Calculated properties

formula  space group  functional  result
trigonal Sc₂Pd₃Sn  P-3m1, no. 164  r²SCAN  elastic constant (C11) 197 GPa; elastic constant (C12) 103 GPa; elastic constant (C13) 93.0 GPa; elastic constant (C33) 199 GPa; elastic constant (C44) 32.8 GPa; elastic constant (C14) 18.5 GPa
hexagonal ZrPtIn  P-62c, no. 190  r²SCAN  elastic constant (C11) 253 GPa; elastic constant (C12) 114 GPa; elastic constant (C13) 111 GPa; elastic constant (C33) 202 GPa; elastic constant (C44) 84.6 GPa
monoclinic Cu₂Au₂Ga  C2/c, no. 15  r²SCAN  elastic constant (C44) 28.7 GPa; elastic constant (C55) 24.5 GPa; elastic constant (C66) 35.8 GPa; elastic constant (C15) -17.7 GPa; elastic constant (C25) 4.6 GPa; elastic constant (C35) 14.4 GPa
rhombohedral Hf₂IrAl₃  R-3m, no. 166  r²SCAN  elastic constant (C11) 290 GPa; elastic constant (C12) 90.8 GPa; elastic constant (C13) 98.4 GPa; elastic constant (C33) 328 GPa; elastic constant (C44) 115 GPa; elastic constant (C14) 5.2 GPa
tetragonal La₅RuTe₄  I4/m, no. 87  r2SCAN+rVV10  elastic constant (C16) 13.7 GPa
orthorhombic CsPd₂F₅  Imma, no. 74  r²SCAN  elastic constant (C44) 22.8 GPa; elastic constant (C55) 4.3 GPa; elastic constant (C66) 13.0 GPa
Ca2Pt2Si  Fdd2  r²SCAN  elastic constant (C11) 148 GPa; elastic constant (C12) 70.1 GPa; elastic constant (C13) 59.3 GPa; elastic constant (C22) 150 GPa; elastic constant (C23) 51.8 GPa; elastic constant (C33) 114 GPa
tetragonal Fe₂Rh₉Ir  P4/mmm, no. 123  r²SCAN  elastic constant (C11) 398 GPa; elastic constant (C12) 198 GPa; elastic constant (C13) 193 GPa; elastic constant (C33) 384 GPa; elastic constant (C44) 177 GPa; elastic constant (C66) 177 GPa